{"compound": "Mg2(SeO3)F2", "space_group": "Pnma", "system": "S on F's site", "method": "HSE06", "transition level ε(0/-1) measured from the VBM [eV]": 3.21, "transition level ε(0/-1) measured down from the CBM [eV]": 3.60}
{"compound": "MoInN2", "space_group": "#147", "method": "r2SCAN", "calculated electronic band gap [eV]": 0.0}